Computed values

crystal  symmetry  functional  average volume per atom [Å3/atom]
B4BeZr  Cmmm  r2SCAN meta-GGA  8.7
CNTa2  R-3m  DFT (PBE)  11.1